Within DFT-r2SCAN, Al3IrRe in I4_1/amd is found to have a total magnetic moment per formula unit of 0.00 μB.

Mn2Ni3Pt3 in Pmmm was studied in DFT-PBEsol, where its total magnetic moment per formula unit equals 9.13 μB.

Within DFT-r2SCAN, Si2B11P in Cm is found to have a total magnetic moment per formula unit of 0.00 μB.

Within DFT-r2SCAN, SiTi3 in P6_3/mmc is found to have a total magnetic moment per formula unit of 0.00 μB.

Within DFT-PBE, BrHY in R-3m is found to have a total magnetic moment per formula unit of 0.00 μB.

Ba2N2Ni in I4/mmm was studied in DFT-HSE06 (remark: other calculations of this phase find no net moment), where its total magnetic moment per formula unit equals 2.0 μB.

Within DFT (LDA), I6ScV in P-31m (remark: another spin order may be lower) is found to have a total magnetic moment per formula unit of 2.0 μB.

zinc-blende MnTe was studied in TPSS (remark: not the ground state), where its total magnetic moment per formula unit equals 5.00 μB.

Co4IrRu in C2/m was studied in PBEsol+SOC (remark: another spin order may be lower), where its total magnetic moment per formula unit equals 7.55 μB.

Mn3S2Se in P6_3mc was studied in r2SCAN+SOC (remark: another spin order may be lower), where its total magnetic moment per formula unit equals 15.00 μB.

Within DFT-r2SCAN, GeSi7Ti4 in I2_12_12_1 is found to have a total magnetic moment per formula unit of 0.00 μB.

GaHg2LiTe4 in I-4 was studied in r2SCAN+rVV10, where its total magnetic moment per formula unit equals 0.00 μB.

Within r2SCAN+U+rVV10, Br6RbVW in P2_1/m is found to have a total magnetic moment per formula unit of 0.00 μB.

Within DFT-HSE06, Au2Cl3Li in C222_1 is found to have a total magnetic moment per formula unit of 0.00 μB.

S5Sc2Sn in C2/m was studied in DFT-r2SCAN, where its total magnetic moment per formula unit equals 0.00 μB.

Within DFT-PBEsol, Nb2O8TiV in C2/m (remark: another spin order may be lower) is found to have a total magnetic moment per formula unit of 2.37 μB.

Within DFT-r2SCAN, CoLiSi in P4/nmm is found to have a total magnetic moment per formula unit of 0.00 μB.

Within DFT-r2SCAN, N4SiTi6 in Cmcm is found to have a total magnetic moment per formula unit of 0.00 μB.

Within DFT-PBEsol, AlCoRhTi in Pmmm (remark: another spin order may be lower) is found to have a total magnetic moment per formula unit of 0.59 μB.

Within PBE0, Br3CsMn in P6_3/mmc (remark: in its own antiferromagnetic order) is found to have a total magnetic moment per formula unit of 0.00 μB.

Within r2SCAN+rVV10, Br6Li2Tc in R-3 is found to have a total magnetic moment per formula unit of 0.00 μB.

Within HISS, MoPt2S6 in C2/m (remark: another spin order may be lower) is found to have a total magnetic moment per formula unit of 2.00 μB.

Within r2SCAN+rVV10, BiGe4Te5 in Immm is found to have a total magnetic moment per formula unit of 0.00 μB.

Bi2La3Sb3Zr in P6_3/mcm was studied in r2SCAN+rVV10, where its total magnetic moment per formula unit equals 0.00 μB.